Simulation summary

crystal  symmetry  method  conventional cell volume [Å³]  number of atoms in the cell
cubic Au1 Cd1 Li1 Sn1  No. 216  LDA  289.7  16